We ran PET-OMat-S (machine-learned potential) on tetragonal ZnNiMn2 (P4/mmm) and found that its volume of the unit cell (4 atoms) is 52.24 Å³. We ran DFT (r2SCAN) on monoclinic CdCuAgSiSe4 (Pc) and found that its volume of the conventional unit cell is 383.5 Å³ and its number of formula units Z is 2. We ran MACE-MPA-0 (machine-learned potential) on monoclinic TaGaSrSe5 (C2/c) and found that its unit-cell volume (Z = 4) is 879.2 Å³. We ran PET-MAD-S 1.6 (machine-learned potential) on monoclinic Hg4Cd2S3Se3 (Cm) and found that its unit cell volume is 663.3 Å³ and its number of atoms in the cell is 24. We ran rVV10 on Mo4S2Se5Te (P3m1) and found that its unit cell volume is 253.3 Å³ and its number of formula units Z is 1. When Ti2PtCu (P4/mmm) is calculated with DFT (PBE), the unit cell volume is 60.68 Å³, the number of atoms in the cell is 4 and the volume per atom is 15.17 Å³. When monoclinic In2CdSiAsP3 (Cm) is calculated with DFT (PBEsol), the volume of the unit cell (Z = 2) is 379.8 Å³ and the volume per atom is 23.74 Å³. When tetragonal ordered Si0.5Ge0.1Sn0.4 (I-4m2) is calculated with DFT-LDA, the volume of the conventional unit cell is 495.8 Å³, the number of atoms in the cell is 20 and the volume per atom is 24.79 Å³. We ran revPBE on trigonal B2NP (P3m1) and found that its conventional cell volume (Z = 1) is 35.94 Å³. When beta′-CdAg is calculated with MACE-MPA-0 (machine-learned potential), the volume of the unit cell is 38.77 Å³ and the number of formula units Z is 1. When triclinic ordered CuAl0.25Ga0.75Te2 (P1) is calculated with DFT (PBEsol), the conventional cell volume is 418.7 Å³ and the number of atoms in the cell is 16. We ran DFT (r2SCAN) on NiAl2 (Fm-3m) and found that its cell volume V is 178.8 Å³ and its number of atoms in the cell is 12. We ran hybrid DFT (HSE06) on trigonal FeLaTeO6 (P-31c) and found that its conventional cell volume is 243.4 Å³ and its number of formula units Z is 2. When cubic FePd (Pm-3m) is calculated with DFT-LDA, the volume of the conventional unit cell (Z = 1) is 26.08 Å³ and the volume per atom is 13.04 Å³. When orthorhombic AlYC (Cmcm) is calculated with DFT (PBEsol), the volume of the conventional unit cell (12 atoms) is 191.5 Å³. When tetragonal Au2CeP2 (I4/mmm) is calculated with DFT (PBEsol), the unit-cell volume (10 atoms) is 183.6 Å³. When 3R-MoS2 is calculated with r2SCAN+rVV10, the conventional cell volume (hexagonal axes, Z = 3) is 162.1 Å³ and the volume per atom is 18.01 Å³. We ran MACE-MPA-0 (machine-learned potential) on monoclinic Bi6Sn3SbAs2 (C2/m) and found that its volume of the unit cell is 729.6 Å³ and its number of atoms in the cell is 24. When rhombohedral ordered Sb2S0.5Se1.5Te (R3m) is calculated with r2SCAN+D3(BJ), the conventional cell volume (hexagonal axes) is 847.8 Å³, the number of atoms in the cell is 30 and the volume per atom is 28.26 Å³. When cubic perovskite NbBaO3 is calculated with DFT-LDA, the unit cell volume is 67.43 Å³ and the number of atoms in the cell is 5. We ran DFT (PBEsol) on SnPb14Si (R3m) and found that its unit cell volume (hexagonal axes) is 1886 Å³ and its number of atoms in the cell is 48. We ran DFT (PBEsol) on antifluorite Na2S (Fm-3m) and found that its volume of the conventional unit cell (12 atoms) is 274.2 Å³ and its volume per atom is 22.85 Å³. We ran r2SCAN+rVV10 on TlF (Pmmn) and found that its unit cell volume is 85.48 Å³ and its number of atoms in the cell is 4. We ran TPSS on tetragonal SnHfN2F2 (P-4m2) and found that its unit-cell volume is 71.67 Å³ and its number of formula units Z is 1.